Computed values

At the r2SCAN+rVV10 and r2SCAN level, As2CaSrZn (Cmc21) shows a wavenumber of the most intense infrared band of 195 1/cm, an IR intensity of the most intense mode of 405 km/mol, a total IR intensity of 1385 km/mol and a maximum polar LO phonon wavenumber of 263 1/cm.
At the r²SCAN level, aluminum oxide (Al2O3) (C2/m) shows a wavenumber of the most intense infrared band of 486 1/cm, an IR intensity of the most intense mode of 1088 km/mol, a total IR intensity of 3577 km/mol and a maximum polar LO phonon wavenumber of 970 1/cm.
According to r²SCAN, ClDyMoO4 (C2/m) has a wavenumber of the most intense infrared band of 771 1/cm, an IR intensity of the most intense mode of 1482 km/mol, a total IR intensity of 5339 km/mol and a maximum polar LO phonon wavenumber of 1003 1/cm.
At the r²SCAN level, Be3K4O5 (C2/c) shows a wavenumber of the most intense infrared band of 778 1/cm, an IR intensity of the most intense mode of 1436 km/mol, a total IR intensity of 5868 km/mol and a maximum polar LO phonon wavenumber of 1204 1/cm.
At the r²SCAN level, silver orthotellurate (Ag6TeO6) (R-3) shows a wavenumber of the most intense infrared band of 399 1/cm, an IR intensity of the most intense mode of 1938 km/mol, a total IR intensity of 5940 km/mol and a maximum polar LO phonon wavenumber of 599 1/cm.
At the r2SCAN+rVV10 and r2SCAN level, NiAs-type MgTe (P63/mmc) shows a wavenumber of the most intense infrared band of 182 1/cm, an IR intensity of the most intense mode of 609 km/mol, a total IR intensity of 928 km/mol and a maximum polar LO phonon wavenumber of 269 1/cm. Experiment gives MgTe (phase not stated) a zone-centre LO phonon of 292 cm⁻¹ (300 K, Raman spectroscopy).
According to r²SCAN, OSrTeZn (P63mc) has a wavenumber of the most intense infrared band of 288 1/cm, an IR intensity of the most intense mode of 736 km/mol, a total IR intensity of 1628 km/mol and a maximum polar LO phonon wavenumber of 583 1/cm.
At the r2SCAN and HSE06 level, CuMgO2 (P21/m) shows a wavenumber of the most intense infrared band of 478 1/cm, an IR intensity of the most intense mode of 846 km/mol, a total IR intensity of 2407 km/mol and a maximum polar LO phonon wavenumber of 717 1/cm.
According to r2SCAN+rVV10 and r2SCAN, BaSn3S4 (Pm) has a wavenumber of the most intense infrared band of 169 1/cm, an IR intensity of the most intense mode of 1492 km/mol, a total IR intensity of 4529 km/mol and a maximum polar LO phonon wavenumber of 326 1/cm.
According to r²SCAN, FeSi-type osmium monosilicide (P213) has a wavenumber of the most intense infrared band of 306 1/cm, an IR intensity of the most intense mode of 1248 km/mol, a total IR intensity of 2180 km/mol and a maximum polar LO phonon wavenumber of 506 1/cm.
According to r2SCAN+U and HSE06, sigma-Ni2P2O7 (P21/c) has a wavenumber of the most intense infrared band of 1067 1/cm, an IR intensity of the most intense mode of 2092 km/mol, a total IR intensity of 8665 km/mol and a maximum polar LO phonon wavenumber of 1257 1/cm.
At the r2SCAN+rVV10 and r2SCAN level, cesium bismuth bromide perovskite shows a wavenumber of the most intense infrared band of 131 1/cm, an IR intensity of the most intense mode of 685 km/mol, a total IR intensity of 1674 km/mol and a maximum polar LO phonon wavenumber of 190 1/cm.